DFT results

crystal  space group  case  method  remark  result
monoclinic VNi3P3  C2/m, #12  -  r²SCAN+rVV10  -  mean atomic volume 12.2 Å³/atom
monoclinic ZnAsS3  C2/m, #12  in the ZnPS3 lattice  r²SCAN+rVV10+SOC  -  theoretical direct band gap 1.947 eV
orthorhombic ZrCoP  Pnma, #62  -  DFT-r2SCAN  metallic, and in good metals electrons carry most of the heat  K/μ 1.66; longitudinal sound velocity 7.14 km/s; transverse speed of sound 4.12 km/s; average sound velocity 4.58 km/s; Debye temperature 568 K; minimum phonon thermal conductivity 1.5 W m-1 K-1
tetragonal BaAgPS4  I-4, #82  -  r²SCAN+rVV10  -  minimum P–S interatomic distance 2.05 angstrom; minimum Ag–S interatomic distance 2.51 angstrom; minimum Ba–S interatomic distance 3.12 angstrom
tetragonal GdCmV2O8  I-4m2, #119  -  DFT-r2SCAN  -  average net Bader charge per Gd atom 2.26 e; mean net Bader charge per curium atom 2.23 e; average net Bader charge per V atom 2.26 e; average net Bader charge per O atom -1.13 e
Mg2Cd4S5Se  Cm  Al substituting for Cd (site 2 of 4), 1 in 12  DFT (LDA)  doubtful: it includes the strain energy of another functional's geometry  ΔE_sub -0.06 eV
orthorhombic Fr4AuBr3  Cmmm, #65  -  r²SCAN+rVV10 shifted to the HSE06 gap  -  energy at which direct absorption first reaches 1 per micrometre 3.86 eV; theoretical absorption edge offset above Eg 0.22 eV; energy at which direct absorption first reaches 10 per micrometre 3.99 eV; direct contribution to the absorption coefficient at 589 nm 0.00 per μm; ideal solar cell efficiency for a 0.5 μm thick absorber with direct absorption only 0.1 %
monoclinic Ag2HgSnTe3S  Cm, #8  nitrogen-for-tellurium substitution, 4b site (0.12, 0.24, 0.73), under growth conditions most favorable to the defect  r²SCAN+rVV10 with HSE06 band edges  -  defect formation energy E^f for a mid-gap Fermi level 3.70 eV
HP-clinoenstatite magnesium metasilicate  -  silicon-on-magnesium antisite, atomic position 4e: 0, 0.1, 0.25  r²SCAN with HSE06 band edges  further charges may be stable  ε(2+/0) − Ev 4.80 eV; Ec − ε(2+/0) 1.84 eV
orthorhombic Cd2BeO3  Cmc21, #36  hole-type charge carriers  r²SCAN+SOC  The undoped crystal's own electrons and holes change the coefficient by 10 μV/K or more up to 10¹⁸ per cm³ at 900 K, and the second set's often at heavier doping and lower temperature too. Those values hang on the gap, and on giving electrons and holes the same relaxation time. r2SCAN usually makes a gap too narrow. HSE06 gives these bands a gap of 2.15 eV  largest ratio of power factor to scattering time at 300 K 24 ×10¹⁰ W/(m K² s); largest ratio of power factor to scattering time at 600 K 48 ×10¹⁰ W/(m K² s); largest ratio of power factor to scattering time at 900 K 61 ×10¹⁰ W/(m K² s)
alpha-quartz-type GaAsO4  P3121  -  DFT-r2SCAN  -  temperature derivative of thermal pressure in the a direction at 300 K 1.0 MPa/K; b-axis thermal pressure coefficient at 300 K 1.0 MPa/K; temperature derivative of thermal pressure in the c direction at 300 K 0.69 MPa/K
trigonal Sr2Zn2O2TeSe  P3m1, #156  -  r²SCAN+SOC  -  equilibrium electron-hole pair density of the undoped crystal at 600 K 1.5e+14 cm^-3; equilibrium electron-hole pair density of the undoped crystal at 900 K 1.4e+16 cm^-3
tetragonal CoCrWO6  P42nm, #102  -  r²SCAN+U  -  average chromium spin moment with its induced spin polarisation included 3 Bohr magnetons
tetragonal DyMgSn  I4/mmm, #139  -  DFT-r2SCAN  -  unscreened Drude plasma energy 3.18 eV; minimum Drude plasma frequency over polarization directions 2.15 eV; lowest-energy plasmon 13.67 eV; percentage of solar radiation absorbed by an opaque slab 51 %; luminous transmittance of a 10 nm thick film 28 %; width of the hyperbolic region 0.00 eV
Ba3Ge2As4  P21/c  -  HSE06 with spin-orbit coupling where it matters, at 300 K  -  electron density-of-states effective mass (HSE06) 1.45 m₀
tetragonal BaSrRuO4  I4mm, #107  -  DFT-HSE06  -  theoretical single-spin-channel band gap 1.28 eV